hexagonal Ti₂MoCu₆ in No. 191 | PET-MAD-S 1.6 (machine-learned potential) | shear modulus (Hill average) 49.58 GPa | Young's modulus (Hill average) 133.4 GPa | elastic constant C11 256.0 GPa | elastic constant C12 103.2 GPa | elastic constant C13 75.03 GPa | elastic constant C33 280.3 GPa
Ca2MnFeO5 in Pnma | r2SCAN+U | mean electron mass 0.69 electron masses
rhombohedral Zr₂Cu₂Zn₁₅ in No. 166 | r2SCAN | absorption of a small sphere in water (400 to 700 nm) 12 μm²/μm³ | absorption of a small sphere in water (700 to 1350 nm) 5.4 μm²/μm³
orthorhombic Rb₄Mg₃H₁₀ in No. 64, Cu replacing Mg, site 8f at 0 0.12 0.84, in equilibrium with the phases into which the crystal would decompose | r2SCAN with HSE06 band edges (remark: further charges may be stable) | formation energy with Fermi level in mid gap 2.34 eV
a-(HfO₂)₀.₈₂₄(Al₂O₃)₀.₁₃₅(Ta₂O₅)₀.₀₄₁ | r2SCAN+rVV10 (remark: a learned potential made the glass; this method failed its lab check; its conductivities tend to be low) | Allen-Feldman thermal conductivity (100 K) 0.386 W/(m K) | Allen-Feldman thermal conductivity (150 K) 0.540 W/(m K) | Allen-Feldman thermal conductivity (200 K) 0.661 W/(m K) | Allen-Feldman thermal conductivity (250 K) 0.751 W/(m K) | Allen-Feldman thermal conductivity (400 K) 0.901 W/(m K) | Allen-Feldman thermal conductivity (500 K) 0.949 W/(m K)
monoclinic ordered Sr₀.₅Ca₀.₅YSe₂ in No. 10 | r2SCAN+rVV10 | reflectance (450 nm) 9 % | reflectance (550 nm) 5 % | reflectance (633 nm) 22 % | reflectance (650 nm) 29 %
Sr in Im-3m | PBEsol | density of states within about 0.2 eV of the Fermi level 1.113 states/eV per atom | mean Fermi velocity 2.923 10⁵ m/s | shear modulus (Hill average) 7.15 GPa | Young's modulus (Hill average) 18.02 GPa | elastic constant C11 15.33 GPa | elastic constant C12 11.18 GPa [experiment: Sr (Fm-3m): shear modulus = 6.03 GPa; Sr (α (A1), Fm-3m): Young's modulus = 15.7 GPa (298 K)]
Sn₂S₃(101) on Si(110) | r2SCAN+rVV10 | work of separation 0.592 J/m² | shortest distance across 2.35 Å | interface dipole -0.964 eV